Simulation summary

Formula & Space group & Method & 400–700 nm absorption cross section per volume of a sphere in water in the small-particle limit [μm²/μm³] & 700–1350 nm absorption cross section per volume of a sphere in water in the small-particle limit [μm²/μm³] \\
\hline
Cu$_{2}$NiSc & No. 139 & r²SCAN & 11 & 4.9 \\
Nb$_{4}$ZrHf & No. 216 & r²SCAN & 9.0 & 4.5 \\
Bi$_{2}$Pd$_{9}$Zr & No. 123 & r²SCAN & 13 & 3.9 \\
In$_{2}$Pd & No. 70 & r²SCAN & 16 & 3.6 \\